Computed values

Ni2FeSbO6 (R3); HSE06; unit cell volume (hexagonal axes) 314.1 Å³; number of atoms in the cell 30
LaInSb (I4_1md, No. 109); SevenNet-0 (machine-learned potential) (remark: doubtful: it relaxed to a cell whose proportions differ from the given one's by over 8%); unit cell volume (12 atoms) 396.0 Å³; volume per atom 33.00 Å³
CaRuSn (P4/nmm); PET-OMAD-S (machine-learned potential); unit cell volume 138.3 Å³; number of atoms in the cell 6
Ba3In2Zn (P4/mmm, No. 123); AM05; unit cell volume (Z = 1) 208.0 Å³; volume per atom 34.67 Å³
NbV2S3 (R32); r2SCAN; unit cell volume (hexagonal axes, 18 atoms) 253.4 Å³
Sb4SeTe5 (P2/m); rev-vdW-DF2; unit cell volume 318.3 Å³; number of formula units Z 1; volume per atom 31.83 Å³
Mn3FeZn2Al2 (Fmmm, No. 69); PBEsol; unit cell volume 401.6 Å³; number of formula units Z 4
Ra3FeIrO7 (I4mm, No. 107); r2SCAN+U; unit cell volume 374.9 Å³; number of atoms in the cell 24
Y6Sn2AsTe3 (C2/m, No. 12); r2SCAN+rVV10; unit cell volume 690.5 Å³; number of formula units Z 2
Ce2CoNiN (P4/mmm, No. 123); PBEsol; unit cell volume 83.52 Å³; number of atoms in the cell 5
AgZn2AlS4 (I-42m, No. 121); r2SCAN; unit cell volume 326.1 Å³; number of atoms in the cell 16
ScRu2GeSi (I4mm, No. 107); PBEsol; unit cell volume (Z = 2) 160.1 Å³; volume per atom 16.01 Å³
CaCoO2 (Fd-3m); r2SCAN+U; unit cell volume (64 atoms) 736.0 Å³
Sc3PdPt2Ga3 (P-62m, No. 189); r2SCAN; unit cell volume (9 atoms) 154.4 Å³; volume per atom 17.16 Å³
CaInN (P4/nmm, No. 129); PET-OMAD-S (machine-learned potential); unit cell volume (6 atoms) 107.6 Å³
PdMg (P4/mmm, No. 123); WC; unit cell volume 31.38 Å³; number of formula units Z 1; volume per atom 15.69 Å³
SrVO(PO4) (C2/c); r2SCAN+U; unit cell volume (Z = 4) 390.1 Å³
MgCd2SnO4 (Amm2, No. 38); PBE; unit cell volume 249.7 Å³; number of atoms in the cell 16; volume per atom 15.61 Å³
β-gallium nitride; LDA; unit cell volume 92.04 Å³; number of formula units Z 4
Sn7OsSi16O48 (P2, No. 3); r2SCAN; unit cell volume 869.0 Å³; number of formula units Z 1
B5CN4 (Pmma, No. 51); r2SCAN; unit cell volume (Z = 2) 120.8 Å³; volume per atom 6.040 Å³
Ni2AuIn2 (P3m1, No. 156); SG4; unit cell volume 82.93 Å³; number of atoms in the cell 5
Sr3YAl8 (P3m1, No. 156); r2SCAN+SOC; unit cell volume 271.5 Å³; number of formula units Z 1
CuInSn (P4/nmm, No. 129); PBEsol; unit cell volume 126.4 Å³; number of atoms in the cell 6